Calculated properties

4H-SnS2 in P63mc / r²SCAN+D3(BJ)-ATM / cell volume 139.6 Å³ / number of atoms in the cell 6